At the DFT-r2SCAN level, Ge<sub>3</sub>MnRh<sub>4</sub>Sr<sub>2</sub> (P-4m2, No. 115) shows a plasma energy ħω_p of 2.65 eV, a square root of the mean-square Fermi velocity of 3.74 ×10⁵ m/s, a λ × ρ<sub>0</sub> of 28.3 ×10⁻¹⁶ Ω m², a minimum plasma frequency of 2.55 eV, a maximum plasma frequency of 2.69 eV and a figure of merit ρλ along the optimal transport axis of 27.7 ×10⁻¹⁶ Ω m².
According to DFT-r2SCAN, Ir<sub>5</sub>Si<sub>2</sub>SnY<sub>2</sub> (P4/mbm, No. 127) has a plasma energy ħω_p of 4.63 eV, a square root of the mean-square Fermi velocity of 7.09 ×10⁵ m/s, a λ × ρ<sub>0</sub> of 17.3 ×10⁻¹⁶ Ω m², a minimum plasma frequency of 2.17 eV, a maximum plasma frequency of 7.41 eV and a figure of merit ρλ along the optimal transport axis of 7.04 ×10⁻¹⁶ Ω m².